Y<sub>2</sub>Ir<sub>4</sub>CuGa<sub>3</sub> (#115) by r²SCAN => mean Bader effective charge Q<sub>B</sub> of Y 1.87 e, mean Bader effective charge Q<sub>B</sub> of Ir -1.26 e, mean Bader effective charge Q<sub>B</sub> of Cu 0.06 e, mean Bader effective charge Q<sub>B</sub> of Ga 0.42 e
Cu<sub>8</sub>Al (#139) by r²SCAN => mean Bader effective charge Q<sub>B</sub> of Cu -0.21 e, mean Bader effective charge Q<sub>B</sub> of Al 1.66 e
GaHf4S8 (F-43m) by r²SCAN => mean Bader effective charge Q<sub>B</sub> of Ga 1.14 e, mean Bader effective charge Q<sub>B</sub> of Hf 2.11 e, mean Bader effective charge Q<sub>B</sub> of S -1.19 e
BaFe2AmO5 (P4/mmm) by r²SCAN+U => mean Bader effective charge Q<sub>B</sub> of Ba 1.57 e, mean Bader effective charge Q<sub>B</sub> of Fe 1.58 e, mean Bader effective charge Q<sub>B</sub> of Am 2.06 e, mean Bader effective charge Q<sub>B</sub> of O -1.36 e
ordered MnTe<sub>1.5</sub>Se<sub>0.5</sub> (#6) by r²SCAN+rVV10 => mean Bader effective charge Q<sub>B</sub> of Mn 0.93 e, mean Bader effective charge Q<sub>B</sub> of Te -0.38 e, mean Bader effective charge Q<sub>B</sub> of Se -0.72 e